Computed values

MoFe$_3$Si$_2$ (#123) by DFT-PBEsol (remark: without LO-TO splitting) -> highest-frequency Γ mode without LO–TO splitting 448 1/cm
FeCo$_2$Ni (#123) by DFT-r2SCAN -> Fe-3d N(E$_F$) per eV per Fe atom 0.39, Co-3d N(E$_F$) per eV per Co atom 0.76, Ni-3d N(E$_F$) per eV per Ni atom 0.54
LiHgNpO$_5$ (#15) by DFT-r2SCAN -> energy distance from the lowest conduction band to the next 0.00 eV, hole effective mass m$_h$* 3.1 m_e, density of states effective mass of holes 5.4 m_e, effective density of states in the valence band at 300 K 3.1e+20 per cm³, splitting of the top two valence bands 0.01 eV
Zr5Sn3C (P63/mcm) by DFT-r2SCAN -> bulk modulus K 120 GPa